First-principles data

WPt8Zn2 (space group No. 12) | r²SCAN | reflectance at a wavelength of 450 nm: 64 % | reflectance at a wavelength of 550 nm: 65 % | reflectance at a wavelength of 633 nm: 64 % | reflectance at a wavelength of 650 nm: 64 %
La2ScAu4Al3 (space group P-4m2) | r²SCAN | reflectance at a wavelength of 450 nm: 52 % | reflectance at a wavelength of 550 nm: 55 % | reflectance at a wavelength of 633 nm: 56 % | reflectance at a wavelength of 650 nm: 57 %
TiMo3 (space group P21/m) | r²SCAN | reflectance at a wavelength of 450 nm: 59 % | reflectance at a wavelength of 550 nm: 60 % | reflectance at a wavelength of 633 nm: 62 % | reflectance at a wavelength of 650 nm: 62 %
Nb2RhIr9 (space group P4/mmm) | r²SCAN | reflectance at a wavelength of 450 nm: 64 % | reflectance at a wavelength of 550 nm: 66 % | reflectance at a wavelength of 633 nm: 66 % | reflectance at a wavelength of 650 nm: 65 %
HfBeB (space group No. 187) | r²SCAN | reflectance at a wavelength of 450 nm: 24 % | reflectance at a wavelength of 550 nm: 61 % | reflectance at a wavelength of 633 nm: 62 % | reflectance at a wavelength of 650 nm: 62 %
ordered Mg2RuGe0.5Si0.5 (space group No. 187) | r²SCAN | reflectance at a wavelength of 450 nm: 43 % | reflectance at a wavelength of 550 nm: 48 % | reflectance at a wavelength of 633 nm: 52 % | reflectance at a wavelength of 650 nm: 53 %
SrGaF6 (space group No. 225) | r²SCAN | reflectance at a wavelength of 450 nm: 2 % | reflectance at a wavelength of 550 nm: 2 % | reflectance at a wavelength of 633 nm: 1 % | reflectance at a wavelength of 650 nm: 1 %
MgTa5C6 (space group No. 12) | r²SCAN | reflectance at a wavelength of 450 nm: 35 % | reflectance at a wavelength of 550 nm: 38 % | reflectance at a wavelength of 633 nm: 41 % | reflectance at a wavelength of 650 nm: 42 %
Sr3Pt2Ga4 (space group C2/m) | r²SCAN | reflectance at a wavelength of 450 nm: 51 % | reflectance at a wavelength of 550 nm: 57 % | reflectance at a wavelength of 633 nm: 62 % | reflectance at a wavelength of 650 nm: 62 %
Ag3Ga (space group No. 59) | r²SCAN | reflectance at a wavelength of 450 nm: 63 % | reflectance at a wavelength of 550 nm: 64 % | reflectance at a wavelength of 633 nm: 78 % | reflectance at a wavelength of 650 nm: 80 %
ScAg2Ga (space group P63/mmc) | r²SCAN | reflectance at a wavelength of 450 nm: 52 % | reflectance at a wavelength of 550 nm: 51 % | reflectance at a wavelength of 633 nm: 50 % | reflectance at a wavelength of 650 nm: 50 %
RhIrZnSn (space group No. 216) | r²SCAN | reflectance at a wavelength of 450 nm: 45 % | reflectance at a wavelength of 550 nm: 49 % | reflectance at a wavelength of 633 nm: 46 % | reflectance at a wavelength of 650 nm: 46 %
ScMgAu4 (space group No. 12) | r²SCAN | reflectance at a wavelength of 450 nm: 43 % | reflectance at a wavelength of 550 nm: 49 % | reflectance at a wavelength of 633 nm: 55 % | reflectance at a wavelength of 650 nm: 56 %
CaAu7 (space group No. 225) | r²SCAN | reflectance at a wavelength of 450 nm: 59 % | reflectance at a wavelength of 550 nm: 68 % | reflectance at a wavelength of 633 nm: 75 % | reflectance at a wavelength of 650 nm: 75 %
La2GeAs (space group Cmcm) | r2SCAN+rVV10 | reflectance at a wavelength of 450 nm: 39 % | reflectance at a wavelength of 550 nm: 38 % | reflectance at a wavelength of 633 nm: 37 % | reflectance at a wavelength of 650 nm: 37 %
NbMoCo (space group Fddd) | r²SCAN | reflectance at a wavelength of 450 nm: 59 % | reflectance at a wavelength of 550 nm: 62 % | reflectance at a wavelength of 633 nm: 62 % | reflectance at a wavelength of 650 nm: 63 %
La5RuSn2 (space group No. 55) | r²SCAN | reflectance at a wavelength of 450 nm: 51 % | reflectance at a wavelength of 550 nm: 48 % | reflectance at a wavelength of 633 nm: 48 % | reflectance at a wavelength of 650 nm: 48 %
Y2NiIrSi4 (space group No. 38) | r²SCAN | reflectance at a wavelength of 450 nm: 44 % | reflectance at a wavelength of 550 nm: 50 % | reflectance at a wavelength of 633 nm: 46 % | reflectance at a wavelength of 650 nm: 46 %
LaPd5Ga7 (space group No. 44) | r²SCAN | reflectance at a wavelength of 450 nm: 51 % | reflectance at a wavelength of 550 nm: 55 % | reflectance at a wavelength of 633 nm: 60 % | reflectance at a wavelength of 650 nm: 61 %
Sc3Hf2NbN6 (space group C2/m) | r²SCAN | reflectance at a wavelength of 450 nm: 22 % | reflectance at a wavelength of 550 nm: 65 % | reflectance at a wavelength of 633 nm: 75 % | reflectance at a wavelength of 650 nm: 76 %
Ag4Sn (space group No. 87) | r²SCAN | reflectance at a wavelength of 450 nm: 69 % | reflectance at a wavelength of 550 nm: 69 % | reflectance at a wavelength of 633 nm: 73 % | reflectance at a wavelength of 650 nm: 74 %
La4PtSe2S (space group No. 10) | r2SCAN+rVV10 | reflectance at a wavelength of 450 nm: 21 % | reflectance at a wavelength of 550 nm: 14 % | reflectance at a wavelength of 633 nm: 34 % | reflectance at a wavelength of 650 nm: 37 %
Co2Ni3Cu (space group No. 123) | r²SCAN | reflectance at a wavelength of 450 nm: 63 % | reflectance at a wavelength of 550 nm: 66 % | reflectance at a wavelength of 633 nm: 69 % | reflectance at a wavelength of 650 nm: 69 %
ordered In2Se2.5S0.5 (space group No. 12) | r2SCAN+rVV10 | reflectance at a wavelength of 450 nm: 36 % | reflectance at a wavelength of 550 nm: 32 % | reflectance at a wavelength of 633 nm: 30 % | reflectance at a wavelength of 650 nm: 30 %